Simulation summary

Formula	Symmetry	System	Theory	Remark	Result
Pmc21 AlInN2(100) [wurtzite (11-20)] on Immm CsO(011)	-	-	r²SCAN+rVV10	-	interface separation energy 0.526 J/m^2; shortest distance across the interface 2.21 Å; interface dipole barrier 1.95 eV
trigonal CaZn2Sb2	P-3m1	holmium dopant on a calcium site, under the most favorable growth conditions for the defect	r²SCAN+rVV10 with HSE06 band edges	further charges may be stable	ΔH_f (E_F = E_VBM + E_g/2) 0.64 eV